Calculated properties

Al5Ta (space group #182) by r2SCAN meta-GGA -> worst-axis resistivity scaling figure of merit ρ0 × λ 18.2 ×10⁻¹⁶ Ω m²
La3NiZn3 (space group #44) by r2SCAN meta-GGA -> worst-axis resistivity scaling figure of merit ρ0 × λ 33.5 ×10⁻¹⁶ Ω m²
In3La2Mg6 (space group #189) by r2SCAN meta-GGA -> worst-axis resistivity scaling figure of merit ρ0 × λ 29.5 ×10⁻¹⁶ Ω m²
V2FePt (space group P4/mmm) by r2SCAN meta-GGA -> worst-axis resistivity scaling figure of merit ρ0 × λ 35.3 ×10⁻¹⁶ Ω m²